Calculations on ScCoTe in F-43m with DFT (r2SCAN) yield a mean Co Bader volume of 15.5 Å³, a mean Sc Bader volume of 11.1 Å³ and a mean Te Bader volume of 27.9 Å³.
Calculations on SnZrCa2PN3 in Pm with hybrid DFT (HSE06) (remark: doubtful) yield a calculated direct band gap of 0.272 eV.
Calculations on Ga6Cu6Y in Immm with DFT (r2SCAN) yield an E_f of -0.30 eV atom⁻¹.
With DFT (r2SCAN), we obtain for La2Ag3ZnAl4 in P-4m2 (remark: metallic, and in good metals electrons carry most of the heat) a Pugh ratio (K/G) of 2.10, a longitudinal sound velocity of 4.67 km/s, a speed of sound (transverse waves) of 2.52 km/s, a mean acoustic wave velocity of 2.81 km/s, a Debye temperature of 303 K and a theoretical minimum κL of 0.71 W m-1 K-1.
With PET-OMat-S (machine-learned potential), we obtain for TiCoIrAl in Pmmm a bulk modulus K of 187 GPa.
With PET-OMat-S (machine-learned potential), we obtain for GaCuPd4P in P4/mmm an arithmetic mean of the Voigt and Reuss shear moduli of 54.50 GPa, a Hill-averaged Young's modulus of 146.4 GPa, a single-crystal elastic constant C11 of 211.9 GPa, a single-crystal elastic constant C12 of 143.7 GPa, a single-crystal elastic constant C13 of 118.8 GPa and a single-crystal elastic constant C33 of 219.2 GPa.
With r2SCAN with spin–orbit coupling, we obtain for holes in InLaS3 in Pnma (remark: The undoped crystal's own electrons and holes change the coefficient by 10 μV/K or more up to 10¹⁸ per cm³ at 900 K, and the second set's often at heavier doping and lower temperature too. Those values hang on the gap, and on giving electrons and holes the same relaxation time. r2SCAN usually makes a gap too narrow. HSE06 gives these bands a gap of 1.79 eV) a peak thermoelectric power factor per relaxation time at 300 K of 16 ×10¹⁰ W/(m K² s), a peak thermoelectric power factor per relaxation time at 600 K of 30 ×10¹⁰ W/(m K² s) and a peak thermoelectric power factor per relaxation time at 900 K of 37 ×10¹⁰ W/(m K² s).
Calculations on schafarzikite-type MnSb2O4 with r2SCAN+U yield a magnetic moment of 0.00 Bohr magnetons per atom.